Crystal & Space group & Theory & Remark & Result \\
\hline
YPdGa & P$\bar{6}$2m, no. 189 & DFT (PBEsol) & - & unit-cell volume (Z = 3) 171.5 Å³ \\
Ra$_2$CuO$_3$ & Immm, no. 71 & r²SCAN+U & - & unit-cell volume 221.5 Å³; number of formula units Z 2 \\
Au$_2$AlBSe$_4$ & I$\bar{4}$, no. 82 & r2SCAN meta-GGA & - & unit-cell volume (16 atoms) 343.9 Å³ \\
TaTiHf$_3$NbSi$_4$ & Pm, no. 6 & PET-OMat-S (machine-learned potential) & - & unit-cell volume 168.9 Å³; number of formula units Z 1 \\
WTi$_2$CrN$_4$ & P$\bar{3}$m1, no. 164 & DFT (PBE) & not the ground state & unit-cell volume 77.02 Å³; number of atoms in the cell 8; volume per atom 9.627 Å³ \\
MgPdInSb$_3$ & P3m1, no. 156 & r²SCAN+rVV10 & - & unit-cell volume 323.6 Å³; number of formula units Z 2 \\
Ni$_7$Cd$_2$B$_7$ & Pmmn, no. 59 & r2SCAN meta-GGA & - & unit-cell volume (Z = 4) 609.3 Å³ \\
VRe2As6 & P2/m & DFT (PBE) & - & unit-cell volume 323.8 Å³; number of formula units Z 2 \\
HgGeSe & Pmn2$_1$, no. 31 & vdW-DF2 & doubtful: it relaxed to a cell whose proportions differ from the given one's by over 8% & unit-cell volume (Z = 2) 203.5 Å³ \\
SiGe$_3$C$_4$ & P$\bar{4}$3m, no. 215 & PET-OMAD-S (machine-learned potential) & - & unit-cell volume 91.85 Å³; number of formula units Z 1 \\
SrIrIn$_2$ & Cmcm, no. 63 & DFT-LDA & - & unit-cell volume 361.3 Å³; number of atoms in the cell 16 \\
CaBe2Te3 & Imm2 & HSE06 hybrid DFT & - & unit-cell volume (12 atoms) 337.4 Å³ \\
Sc$_2$GaN$_3$ & Cmc2$_1$, no. 36 & revPBE & - & unit-cell volume 315.8 Å³; number of atoms in the cell 24; volume per atom 13.16 Å³ \\
ZrV$_5$CN$_5$ & P3m1, no. 156 & DFT (PBEsol) & - & unit-cell volume 107.7 Å³; number of formula units Z 1; volume per atom 8.977 Å³ \\
Na$_2$CrMoS$_4$ & P2/c, no. 13 & r2SCAN meta-GGA & - & unit-cell volume 291.7 Å³; number of formula units Z 2 \\
MgGa2 & C2/c & PET-MAD-S 1.6 (machine-learned potential) & - & unit-cell volume 222.4 Å³; number of atoms in the cell 12 \\
K$_2$SiP$_2$ & Ibam, no. 72 & DFT (PBE) & - & unit-cell volume 555.0 Å³; number of formula units Z 4 \\
CaMg$_2$Bi$_2$ & P$\bar{3}$m1, no. 164 & DFT (PBEsol) & - & unit-cell volume 147.3 Å³; number of atoms in the cell 5; volume per atom 29.46 Å³ \\
Rh$_2$CoRuAl$_4$ & R$\bar{3}$m, no. 166 & r2SCAN meta-GGA & - & unit-cell volume (hexagonal axes) 305.9 Å³; number of formula units Z 3 \\
HfZr2Ni2Pd2P4 & Pm & r2SCAN meta-GGA & - & unit-cell volume 172.8 Å³; number of formula units Z 1 \\
Zr$_4$CuAl & P$\bar{6}$m2, no. 187 & r2SCAN meta-GGA & - & unit-cell volume (Z = 1) 119.6 Å³; volume per atom 19.93 Å³ \\
MoZn$_2$Al & P4/mmm, no. 123 & PET-OMAD-S (machine-learned potential) & - & unit-cell volume 56.16 Å³; number of formula units Z 1 \\
SrCa4CdSe6 & C2/m & DFT (PBEsol) & - & unit-cell volume (24 atoms) 613.5 Å³ \\
W$_2$Ni$_6$Mg$_3$Zn & I4mm, no. 107 & MACE-MPA-0 (machine-learned potential) & - & unit-cell volume 323.4 Å³; number of formula units Z 2; volume per atom 13.48 Å³ \\
alpha-Ti$_3$C$_2$Si & - & PET-OMAD-S (machine-learned potential) & - & unit-cell volume 140.9 Å³; number of formula units Z 2 \\
Rb$_3$Na$_9$Bi$_4$ & Pm$\bar{3}$m, no. 221 & r²SCAN+rVV10 & - & unit-cell volume 485.1 Å³; number of formula units Z 1; volume per atom 30.32 Å³ \\
AcPdGa & P$\bar{6}$m2, no. 187 & r2SCAN meta-GGA & - & unit-cell volume (3 atoms) 75.00 Å³; volume per atom 25.00 Å³ \\
ordered Sn$_{1.5}$Si$_{0.5}$Pb$_3$ & R3m, no. 160 & r2SCAN meta-GGA & - & unit-cell volume (hexagonal axes) 1128 Å³; number of atoms in the cell 30; volume per atom 37.61 Å³ \\
In$_2$Te & Cm, no. 8 & DFT (PBEsol) & - & unit-cell volume (12 atoms) 354.0 Å³ \\
SrGe$_4$ & R$\bar{3}$m, no. 166 & r²SCAN+rVV10 & - & unit-cell volume (hexagonal axes) 725.7 Å³; number of atoms in the cell 30; volume per atom 24.19 Å³ \\
potassium pentafluorotellurate(IV) & Pbcm, no. 57 & r2SCAN meta-GGA & - & unit-cell volume 485.8 Å³; number of atoms in the cell 28 \\
Ta$_2$NbB$_6$ & R$\bar{3}$m, no. 166 & rMS-RPBEl & - & unit-cell volume (hexagonal axes, Z = 3) 248.3 Å³ \\